First-principles data

IrRhCuS4 [#74] / DFT-r2SCAN / density of states at the Fermi energy including spin-orbit interaction 0.53 per eV per atom / E_coh (SOC) 4.44 eV atom⁻¹
Cu2CdSiSe4 [Pmn21], Te substituting for Cu, 1 in 8 / DFT-r2SCAN / ΔE_sub 2.34 eV
AsSeBr [#186] / r²SCAN+D3(BJ) / lowest zone-center optical phonon frequency (negative if imaginary) 22.13 cm-1
Ag2Y2Se3S [#8] / DFT-r2SCAN / piezoelectric stress coefficient e33 maximized over crystal orientation 0.17 C m⁻² / largest longitudinal piezoelectric modulus d 2.1 pC/N / largest piezoelectric shear constant d 9.3 pC/N / hydrostatic piezoelectric strain coefficient (magnitude) 0.5 pC/N / maximum longitudinal piezoelectric voltage coefficient 13.8 mV m/N / square of the maximum thickness-mode electromechanical coupling factor 0.2 %